DFT (r2SCAN) predicts that a statistically disordered mixed crystal of Sc₀.₅V₀.₅Ni₂Sn [Fm-3m, No. 225] has a mean separation between nearest-neighbor scandium and nickel atoms of 2.75 Å and a mean separation between nearest-neighbor vanadium and nickel atoms of 2.56 Å.

r²SCAN+rVV10 predicts that a statistically disordered mixed crystal of Pb₀.₂₅Mn₀.₇₅S [Fm-3m, No. 225] has a mean separation between nearest-neighbor lead and sulfur atoms of 2.89 Å and a mean separation between nearest-neighbor manganese and sulfur atoms of 2.65 Å.

r²SCAN+rVV10 predicts that a statistically disordered mixed crystal of Ti₃TeSe₃ [C2/m, No. 12] has a mean separation between nearest-neighbor titanium and tellurium atoms of 2.79 Å and a mean separation between nearest-neighbor titanium and selenium atoms of 2.64 Å.

r²SCAN+rVV10 gives a statistically disordered mixed crystal of HgZnSe (Hg fraction 0.486) [F-43m, No. 216] a mean separation between nearest-neighbor mercury and selenium atoms of 2.65 Å and a mean separation between nearest-neighbor zinc and selenium atoms of 2.46 Å.

DFT (r2SCAN) gives a statistically disordered mixed crystal of Cu₃As₀.₂₅Fe₀.₇₅S₄ [I-42m, No. 121] a mean separation between nearest-neighbor arsenic and sulfur atoms of 2.26 Å and a mean separation between nearest-neighbor iron and sulfur atoms of 2.24 Å.

DFT (r2SCAN) predicts that a statistically disordered mixed crystal of Nb₃SeS₃ [P6₃/m, No. 176] has a mean separation between nearest-neighbor niobium and selenium atoms of 2.65 Å and a mean separation between nearest-neighbor niobium and sulfur atoms of 2.55 Å.

r²SCAN+rVV10 gives a random alloy of Ga0.489Al0.511Sb [F-43m] a mean separation between nearest-neighbor gallium and antimony atoms of 2.65 Å and a mean separation between nearest-neighbor aluminum and antimony atoms of 2.66 Å.

DFT (r2SCAN) gives a statistically disordered mixed crystal of Sc₂S₀.₃₅Se₂.₆₅ [Fddd, No. 70] a mean separation between nearest-neighbor scandium and sulfur atoms of 2.61 Å and a mean separation between nearest-neighbor scandium and selenium atoms of 2.70 Å.

DFT (r2SCAN) predicts that a statistically disordered mixed crystal of V₀.₅Mo₀.₅P₄ [C2/c, No. 15] has a mean separation between nearest-neighbor vanadium and phosphorus atoms of 2.43 Å and a mean separation between nearest-neighbor molybdenum and phosphorus atoms of 2.44 Å.